First-principles data

1. InAlSbAs [P3m1]: HSE06 volume of the conventional unit cell 115.3 Å³, number of formula units Z 1
2. BaO4Sr3 [P6_3/mmc, hexagonal]: PBEsol unit cell volume 280.5 Å³, number of formula units Z 2
3. GeZr4S3Se7 [P3m1]: SevenNet-l3i5+D3(BJ) (machine-learned potential) volume of the conventional unit cell (Z = 1) 352.6 Å³, volume per atom 23.51 Å³
4. Zn2Pb3S3Se2 [R-3m]: WC cell volume (hexagonal axes) 673.0 Å³, number of formula units Z 3, volume per atom 22.43 Å³
5. HfN2Ti [P-3m1, trigonal]: PBEsol cell volume 83.19 Å³, number of formula units Z 2, volume per atom 10.40 Å³
6. BK2Se3Tl [P2_1/m, monoclinic]: r2SCAN+rVV10 unit cell volume 403.1 Å³, number of formula units Z 2, volume per atom 28.79 Å³
7. AsCdClZn [P-6m2, hexagonal]: PW91 unit cell volume (4 atoms) 103.2 Å³
8. MoRh [P-6m2, hexagonal]: PBEsol conventional cell volume 28.59 Å³, number of formula units Z 1
9. GaTi5 [P2/m, monoclinic]: r²SCAN volume of the conventional unit cell 99.39 Å³, number of atoms in the cell 6
10. Ce2HfGeN5 [Cmc21]: r²SCAN cell volume (36 atoms) 469.8 Å³
11. ThTe2 [P-3m1]: r2SCAN+rVV10 conventional cell volume (Z = 1) 120.1 Å³, volume per atom 40.02 Å³
12. Br6CCs7N [R3, rhombohedral]: r2SCANh unit cell volume (hexagonal axes, Z = 3) 1687 Å³, volume per atom 37.49 Å³
13. Ag3AuHg4S4 [P-1, triclinic]: r²SCAN unit cell volume 291.5 Å³, number of atoms in the cell 12
14. Cu2Ti [P6/mmm, hexagonal]: HISS cell volume V (3 atoms) 39.50 Å³
15. La2TiPdAs2O2 [P-4m2]: r²SCAN unit cell volume 153.4 Å³, number of formula units Z 1, volume per atom 19.17 Å³
16. AuIn2Pd3 [Amm2, orthorhombic]: PBEsol conventional cell volume (12 atoms) 199.5 Å³
17. Si3Ti7 [Im-3m, cubic]: r²SCAN unit-cell volume (40 atoms) 669.2 Å³
18. Fe3F8 [C2/m]: r2SCAN+U volume of the conventional unit cell (Z = 2) 287.1 Å³
19. F6MnNaRb2 [I4/mmm, tetragonal]: HSE06 conventional cell volume (Z = 2) 309.8 Å³, volume per atom 15.49 Å³
20. La2Ni2O5 [C2/c]: r2SCAN+U unit-cell volume 458.6 Å³, number of atoms in the cell 36
21. La2PtNiZn4 [Amm2]: HSE12 unit cell volume 315.5 Å³, number of atoms in the cell 16
22. Co3Ge2SiTi3 [P-6, hexagonal]: AM05 conventional cell volume 117.4 Å³, number of atoms in the cell 9
23. Ge2Ni2PdPt [P4mm, tetragonal]: PET-OMat-S (machine-learned potential) conventional cell volume 83.19 Å³, number of formula units Z 1
24. CoNi2 [I4/mmm, tetragonal]: r²SCAN unit cell volume 63.31 Å³, number of atoms in the cell 6
25. c-AsB: revPBE cell volume V (Z = 4) 113.1 Å³
26. NbP2 [P6/mmm, hexagonal]: HSEsol unit cell volume 42.45 Å³, number of formula units Z 1
27. EuKNaNbO5 [P4/nmm, tetragonal]: r²SCAN unit cell volume (Z = 2) 264.8 Å³
28. Zn5Se4Te [R3m]: Stillinger-Weber (force field) unit-cell volume (hexagonal axes) 720.6 Å³, number of formula units Z 3
29. Ac3LaO9 [P-1, triclinic]: HSE06 unit cell volume (Z = 2) 409.8 Å³, volume per atom 15.76 Å³
30. CuO2Pd [P4_2/mmc, tetragonal]: r2SCAN+U volume of the unit cell (16 atoms) 186.6 Å³, volume per atom 11.66 Å³
31. CaSnF6 [R-3]: PBE (remark: doubtful) cell volume (hexagonal axes, 24 atoms) 446.0 Å³, volume per atom 18.58 Å³
32. YZr2V3N3 [Pmm2]: r²SCAN volume of the conventional unit cell (36 atoms) 486.0 Å³, volume per atom 13.50 Å³